DFT results

When PbFe12O19 (lead hexaferrite) (P6_3/mmc, hexagonal) is calculated with BLYP, the total magnetization is 19.97 μB per formula unit.
When MoCo4 (C2/m, monoclinic) is calculated with SOGGA (remark: another spin order may be lower), the net moment is 4.21 μB/formula unit.